{"compound": "Sn3SSe5", "space_group": "R3, #146", "method": "MACE-MPA-0+D3(BJ) (machine-learned potential)", "volume of the conventional unit cell (hexagonal axes, 27 atoms) [Å³]": 676.5}
{"compound": "C14H24Si2", "space_group": "C2/m", "method": "PET-OMAD-S+D3(BJ) (machine-learned potential)", "volume of the conventional unit cell [Å³]": 728.5, "number of atoms in the cell": 80}